DFT results

compound	symmetry	method	result
monoclinic Na2WTcO6	#14	r²SCAN+U	unit cell volume (20 atoms) 225.6 Å³; volume per atom 11.28 Å³
cubic NbCu7	#225	MACE-MPA-0 (machine-learned potential)	unit cell volume 419.0 Å³; number of atoms in the cell 32
monoclinic Li5Ag4CuSc6In4O20	#12	r²SCAN	unit cell volume (Z = 2) 972.0 Å³; volume per atom 12.15 Å³
cubic TaNbMo2	#216	rSCAN	unit cell volume 265.6 Å³; number of formula units Z 4
RuCoCuAl	F-43m	PBEsol	unit cell volume 193.6 Å³; number of formula units Z 4
orthorhombic B3P2Sb	#36	r²SCAN	unit cell volume 326.8 Å³; number of atoms in the cell 24
Ca2Cu3AlGa4	P-4m2	PBEsol	unit cell volume 176.9 Å³; number of atoms in the cell 10
orthorhombic TaSi	#62	PET-OMAD-S (machine-learned potential)	unit cell volume (8 atoms) 120.3 Å³
cubic Co4SnSi7	#215	r²SCAN-L	unit cell volume (12 atoms) 161.7 Å³
orthorhombic SrCaSn	#62	r²SCAN	unit cell volume (12 atoms) 420.0 Å³
SrPb2SiCl2	C2/m	HSE06	unit cell volume 398.8 Å³; number of formula units Z 2; volume per atom 33.23 Å³
Sc3AlO6	R3	rigid-ion Morse (force field)	unit cell volume (hexagonal axes) 326.9 Å³; number of atoms in the cell 30